tetragonal HfTi2Pt4Sb4 (space group I-42m) / r2SCAN / energy separation ΔE to the next valence band: 0.00 eV